First-principles data

Calculations on Sr3Mn2GaO9 (P-3m1, #164) with r2SCAN+U yield a states at the Fermi level per eV per atom of its element (Sr 4d) of 0.023, a states at the Fermi level per eV per atom of its element (Mn 3d) of 0.006, a states at the Fermi level per eV per atom of its element (Ga 4s) of 0.00, a states at the Fermi level per eV per atom of its element (Ga 4p) of 0.007 and a states at the Fermi level per eV per atom of its element (O 2p) of 0.34.
With r2SCAN+rVV10, we obtain for CsCaVS4 (P21/m) a volume of 27.4 Å³ per atom.
Calculations on LaNiSn3 (Cmmm, #65) with r2SCAN yield a bulk modulus of 78 GPa.
With r2SCAN, we obtain for Mg12Au2Ga5 (C2/m, #12) a states at the Fermi level of 0.32 per eV per atom.
Calculations on ScAlN2 (Pmc21, #26) (at 600 K) with r2SCAN yield a median free path (heat carriers) of 30 nm, a median speed (heat carriers) of 4.8 km/s and a median lifetime (heat carriers) of 6.0 ps.
With r2SCAN, we obtain for Sc5Rh6Ga (Immm) a volume of 15.9 Å³ per atom.
With r2SCAN, we obtain for Zr8ON2 (C2/m, #12) a plasma frequency of 2.47 eV, a rms Fermi velocity of 2.61 ×10⁵ m/s, a resistivity times mean free path of 23.3 ×10⁻¹⁶ Ω m², a lowest plasma frequency of 2.31 eV, a highest plasma frequency of 2.64 eV and a resistivity times mean free path along best axis of 21.1 ×10⁻¹⁶ Ω m².
With r2SCAN, we obtain for Mg4PdAl (I422, #97) a volume of 19.5 Å³ per atom.
With r2SCAN, we obtain for CaPtNpO6 (P-31c, #163) an energy above hull of 33 meV/atom, a cohesive energy of 5.58 eV/atom, a density of 7.59 g/cm³ and a formation energy with spin-orbit coupling of -2.384 eV/atom.
With r2SCAN with HSE06 band edges, we obtain for Br on S's site in Cu2S (P43212) a transition level above valence band (+1/0) of 1.71 eV and a transition level below conduction band (+1/0) of 0.02 eV.
Calculations on In5GaSe3S3 (P3m1) with LDA yield a mean electron mass of 0.09 electron masses.
With r2SCAN, we obtain for Ti6IrNbO16 (C2/m, #12) a shear modulus of 107 GPa and a Young's modulus of 280 GPa.
Calculations on Ti3O(0001) [P-31c] on La2O2S(0001) [P-3m1] with r2SCAN+rVV10 with HSE06 band edges (remark: this method failed a lab check: a barrier's change between two metals on one substrate) yield an electron barrier of 0.66 eV and a hole barrier of 3.42 eV.
Calculations on antisite Ba on the K sublattice in KBaYSi2O7 (P21/c, #14) with r2SCAN with HSE06 band edges (remark: further charges may be stable) yield a transition level above valence band (+1/0) of 5.69 eV and a transition level below conduction band (+1/0) of 0.80 eV.
Calculations on Sc2Fe3Ir (R-3m, #166) with PBEsol+SOC yield a density of states within about 0.2 eV of the Fermi level of 0.946 states/eV per atom, a largest spin moment on one atom of 1.761 μB and a largest orbital moment on one atom, in size of 0.056 μB.
Calculations on the (100) surface of K2Mg(CO3)2·4H2O (P21/c) (ending in H over O, from the bulk band edges) with r2SCAN+rVV10 yield a surface electron affinity of 0.37 eV.
With r2SCAN, we obtain for a defect pair of a substitutional S dopant and a substitutional Te dopant in Si a transition level above valence band (+2/+1) of 0.47 eV and a transition level above valence band (+1/0) of 0.71 eV.
With HSE06, we obtain for a Ge atom occupying a Ga site in a-InGaZnO4 (remark: this method missed its lab check; a learned potential made the glass; only 2 of 6 sites gave a value) a standard deviation over sites of the vertical level above valence band (charge -1 to 0) of 0.44 eV.
Calculations on Rh2CuGa (Fm-3m, #225) with r2SCAN yield an energy of formation of -0.41 eV per atom.
With PBEsol, we obtain for NaLiAgAs (F-43m, #216) a longitudinal speed of sound in a polycrystal of 3.966 km/s, a transverse speed of sound in a polycrystal of 2.067 km/s and an elastic Debye temperature of 266.9 K.
With r2SCAN, we obtain for LaHfSbO6 (P-31c, #163) a mean electron mass of 0.70 electron masses.
With r2SCAN, we obtain for ScPd5In4 (P4/mmm) an electrons per atom (filled shells, In 5p) of 2.1 and a band centre from the Fermi level (filled shells, In 5p) of -3.78 eV.
With r2SCAN, we obtain for Ag2Zn9Ga (P4/mmm, #123) a width of hyperbolic range of 0.00 eV and a mean interband ε2 from 800 to 2500 nm of 62.
Calculations on YScIn2O6 (R3, #146) with r2SCAN yield an elastic constant (C11) of 286 GPa, an elastic constant (C12) of 153 GPa, an elastic constant (C13) of 115 GPa, an elastic constant (C33) of 218 GPa, an elastic constant (C44) of 68.3 GPa and an elastic constant (C14) of 6.6 GPa.